Simulation summary

cubic Na3Ga3As4O12 [F-43c] / r2SCAN / volume of the conventional unit cell (176 atoms) 2994 Å³ / volume per atom 17.01 Å³
tetragonal Yb2ScInO [P4/mmm] / OFR2 / unit cell volume 97.04 Å³ / number of atoms in the cell 5 / volume per atom 19.41 Å³
hexagonal K6CO [P-6m2] / MACE-MPA-0 (machine-learned potential) / volume of the conventional unit cell 250.0 Å³ / number of atoms in the cell 8
Mg2SnZnO4 [P4/mmm] / PBE / unit cell volume (Z = 1) 95.73 Å³
Si2CGe [R3m] / r2SCAN / conventional cell volume (hexagonal axes, 12 atoms) 182.4 Å³ / volume per atom 15.20 Å³
tetragonal ordered GaP0.5As0.5 [P-4m2] / LDA / volume of the conventional unit cell (8 atoms) 169.3 Å³
Cs4CrSe2S2 [C2] / HSE06 / volume of the conventional unit cell 712.9 Å³ / number of formula units Z 2
AuGa [Pnma] / PBEsol / conventional cell volume (8 atoms) 139.0 Å³
rock-salt CsF [Fm-3m] / LDA / unit cell volume (Z = 4) 196.8 Å³
KZn2Ga [F-43m] / rVV10 / conventional cell volume 369.8 Å³ / number of formula units Z 4 / volume per atom 23.11 Å³
monoclinic La5P4Sb [C2/m] / PBEsol / unit cell volume 559.0 Å³ / number of formula units Z 2 / volume per atom 27.95 Å³
tetragonal CsRb2MnO4 [I-42m] / r2SCAN / volume of the unit cell 344.1 Å³ / number of atoms in the cell 16
Sn2Ge3 [C2/m] / r2SCAN / cell volume 549.8 Å³ / number of formula units Z 4
Ir8CoRu [P4/m] / AM05 / unit cell volume (Z = 1) 135.3 Å³
hexagonal Ti3IrGa5 [P-62m] / MS-PBEl / cell volume V (9 atoms) 141.7 Å³ / volume per atom 15.75 Å³
tetragonal Al4Si2SeS [I-4] / MS2 / volume of the conventional unit cell 359.4 Å³ / number of atoms in the cell 16
Zr4In2BO [P-3m1] / PET-OMAD-S (machine-learned potential) / cell volume V 144.3 Å³ / number of formula units Z 1
tetragonal La2ZnBi4 [P-4m2] / r2SCAN+rVV10 / cell volume (7 atoms) 212.8 Å³
hexagonal Fe3N [P6322] / r2SCAN / volume of the conventional unit cell 81.33 Å³ / number of formula units Z 2
orthorhombic Mg2Al3In3 [C222] / PET-OMat-S (machine-learned potential) / cell volume 340.5 Å³ / number of formula units Z 2
AgInSn2 [P-6m2] / LDA / unit-cell volume 197.6 Å³ / number of atoms in the cell 8
orthorhombic ordered ZrSe0.5S0.5 [Imma] / r2SCAN / conventional cell volume (16 atoms) 311.0 Å³
trigonal Al2Cu [P-3m1] / MS1 / unit cell volume 86.75 Å³ / number of atoms in the cell 6
tetragonal ScAlIn2 [P4/mmm] / PET-OMAD-S (machine-learned potential) / volume of the conventional unit cell 81.11 Å³ / number of formula units Z 1
chalcopyrite CuInSe2 [I-42d] / r2SCAN / unit cell volume 393.1 Å³ / number of atoms in the cell 16
tetragonal RbMnAs [P4/nmm] / r2SCAN+rVV10 / unit cell volume 156.2 Å³ / number of atoms in the cell 6
tetragonal La5ScIn2N2 [I4/mmm] / HISS / volume of the unit cell (Z = 2) 509.8 Å³
CrTiCl6 [C2/c] / r2SCAN+U+rVV10 / unit cell volume 747.5 Å³ / number of atoms in the cell 32
tetragonal Sr2AuIn7 [P4mm] / r2SCAN / volume of the unit cell (10 atoms) 276.0 Å³
rhombohedral RaPdBr6 [R-3m] / HSE06 / unit-cell volume (hexagonal axes) 794.7 Å³ / number of formula units Z 3
hexagonal Gd5Ge3C [P63/mcm] / r2SCAN / volume of the unit cell 418.9 Å³ / number of atoms in the cell 18
CaFe3O5 [Cmcm] / r2SCAN / volume of the unit cell (Z = 4) 378.0 Å³